| Crystal | Symmetry | Method | Remark | Result |
|---|---|---|---|---|
| silver orthoarsenate | No. 218 | r2SCAN meta-GGA | - | volume of the conventional unit cell 231.4 Å³; number of atoms in the cell 16; volume per atom 14.46 Å³ |
| PdCuZnAl | F-43m | mBEEF | - | unit cell volume (Z = 4) 213.8 Å³ |
| Ag₂SnTeS₂ | No. 36 | r2SCAN+rVV10 | - | cell volume (Z = 4) 641.8 Å³; volume per atom 26.74 Å³ |
| Na2SnBr3I3 | Fmm2 | DFT-LDA | doubtful: it relaxed to a cell whose proportions differ from the given one's by over 8% | unit cell volume 1322 Å³; number of atoms in the cell 36 |
| Ba₄TiIr₂O₁₂ | No. 166 | PBE0 | - | unit cell volume (hexagonal axes) 773.5 Å³; number of atoms in the cell 57 |
| ZnMgS₂ | No. 123 | r2SCAN+D4 | - | volume of the conventional unit cell 66.69 Å³; number of atoms in the cell 4 |
| CsKSnF₆ | No. 156 | TPSS | - | unit cell volume (9 atoms) 172.4 Å³ |
| Mo₃Sb | No. 223 | r2SCAN meta-GGA | - | unit cell volume (8 atoms) 131.9 Å³; volume per atom 16.49 Å³ |
| HgAs4 | P212121 | r2SCAN meta-GGA | - | cell volume (20 atoms) 515.6 Å³; volume per atom 25.78 Å³ |
| NaSbSeTe | No. 160 | r2SCAN meta-GGA | - | unit cell volume (hexagonal axes) 343.6 Å³; number of atoms in the cell 12 |
| Ce2SnAt2 | R-3m | r2SCAN+rVV10 | - | volume of the conventional unit cell (hexagonal axes, Z = 3) 607.8 Å³; volume per atom 40.52 Å³ |
| AgGa₂VO₆ | No. 15 | r2SCAN meta-GGA | - | unit cell volume (40 atoms) 544.4 Å³ |
| 1T-HfS2 | P-3m1 | PET-OMat-S+D3(BJ) (machine-learned potential) | - | unit cell volume 64.49 Å³; number of atoms in the cell 3 |
| CdZn3STe3 | Amm2 | PET-OMat-S (machine-learned potential) | - | unit cell volume 458.2 Å³; number of formula units Z 2 |
| orthorhombic zinc silicon nitride | - | MACE-MPA-0 (machine-learned potential) | - | volume of the unit cell (Z = 4) 170.1 Å³; volume per atom 10.63 Å³ |
| BiVO₃ | No. 14 | r2SCAN+U | - | conventional cell volume (Z = 4) 240.4 Å³; volume per atom 12.02 Å³ |
| Co₆SnGeSi | No. 174 | MACE-MPA-0 (machine-learned potential) | - | unit cell volume 114.2 Å³; number of formula units Z 1 |
| Zn₂HfO₄ | No. 12 | WC | - | conventional cell volume 176.4 Å³; number of formula units Z 2; volume per atom 12.60 Å³ |
| Hf₂TaNb₂N₅ | No. 44 | GGA-PBE | - | cell volume V (Z = 2) 223.1 Å³; volume per atom 11.16 Å³ |
| BaSrPb | P4/nmm | N12 | - | volume of the unit cell 260.8 Å³; number of formula units Z 2; volume per atom 43.46 Å³ |
| Ag₈Cd₁₅Al₈ReO₃₂ | No. 1 | r2SCAN meta-GGA | - | conventional cell volume (64 atoms) 908.2 Å³ |
| Zr₂Al | No. 139 | revTPSS | - | cell volume V (Z = 2) 122.1 Å³ |
| Mg₂CuGeO₄ | No. 8 | rev-vdW-DF2 | - | unit cell volume 166.5 Å³; number of formula units Z 2 |
| wurtzite magnesia | - | rigid-ion Morse (force field) | - | volume of the conventional unit cell 48.24 Å³; number of atoms in the cell 4 |
| CaZnVO4 | Imma | GGA-PBEsol | - | unit cell volume (Z = 4) 335.6 Å³; volume per atom 11.99 Å³ |
| Sc₂HfNiCu₂Al₃ | No. 38 | GGA-PBEsol | - | volume of the conventional unit cell 285.2 Å³; number of atoms in the cell 18 |
| GaTaTe4 | P2/m | PBE+D3(BJ) | - | conventional cell volume (6 atoms) 163.0 Å³; volume per atom 27.16 Å³ |
| In4(P2S6)3 | P21/c | r2SCAN+rVV10 | - | volume of the conventional unit cell (56 atoms) 1258 Å³ |
| C₁₂H₁₉Cl₃O₂ | No. 4 | r2SCAN+rVV10 | - | volume of the unit cell (72 atoms) 685.4 Å³; volume per atom 9.520 Å³ |
| VRh | No. 65 | r2SCAN+SOC | - | volume of the conventional unit cell (Z = 4) 107.1 Å³ |
| YAg2B2C | I4/mmm | PW91 | - | cell volume 167.5 Å³; number of formula units Z 2 |
| PbSi₆C₇ | No. 160 | SevenNet-0 (machine-learned potential) | - | conventional cell volume (hexagonal axes, Z = 3) 482.6 Å³ |